| compound | symmetry | case | method | ratio of the lowest phonon gap's upper edge to its lower (1 if there is no gap) by a learned potential | zero-point energy by a learned potential [meV per atom] | vibrational entropy at 298 K by a learned potential [J/(mol K)] | mean frequency of Rh's vibrations by a learned potential [cm⁻¹] | root-mean-square displacement of Rh along one axis at 298 K by a learned potential [Å] |
|---|---|---|---|---|---|---|---|---|
| CaRhSi2 | Cmcm | element: Rh | a learned potential, harmonic, on a structure that the potential relaxed and DFT didn't | 1.09 | 40.9 | 112.4 | 150 | 0.093 |